Calculated properties

trigonal La₄Ir₁₁ intermetallic (space group P3̄m1, #164) / r²SCAN / cell volume (Z = 1): 280.8 Å³
cubic Sc₃ZrCu₂ intermetallic (space group Fd3̄m, #227) / r2SCAN+rVV10 / cell volume: 1846 Å³ / number of formula units Z: 16
Ruddlesden-Popper Sr2HfO4 (space group I4/mmm) / r²SCAN / cell volume: 213.2 Å³ / number of atoms in the cell: 14
tetragonal Pt₃Ni₅ intermetallic (space group I4̄m2, #119) / EAM (force field) / cell volume (Z = 2): 192.3 Å³ / volume per atom: 12.02 Å³
tetragonal In₄GeBi₂Te (space group I4̄2m, #121) / r²SCAN / cell volume: 570.1 Å³ / number of formula units Z: 2 / volume per atom: 35.63 Å³
BaPdCu2 (space group R3m) / r²SCAN / cell volume (hexagonal axes, Z = 3): 266.3 Å³ / volume per atom: 22.19 Å³
orthorhombic lutetium scandium germanide LuScGe₂ (space group Amm2, #38) / AM05 / cell volume: 157.0 Å³ / number of atoms in the cell: 8
trigonal gallium aluminum phosphide GaAl₅P₆ (space group P3m1, #156) / PET-OMat-S+D3(BJ) (machine-learned potential) / cell volume: 242.9 Å³ / number of atoms in the cell: 12
rhombohedral aluminum indium gallium oxide Al₂InGaO₆ (space group R3, #146) / r²SCAN / cell volume (hexagonal axes): 289.6 Å³ / number of formula units Z: 3
Na2Mg(CO3)2 (space group R-3) / r2SCAN+rVV10 / cell volume (hexagonal axes, Z = 3): 336.9 Å³
monoclinic Ni₂Rh₄Hg₇Pb₅ intermetallic (space group Cm, #8) / r2SCAN+rVV10 / cell volume: 738.0 Å³ / number of formula units Z: 2
trigonal TaSeTe (space group P3m1, #156) / rVV10 / cell volume (3 atoms): 76.17 Å³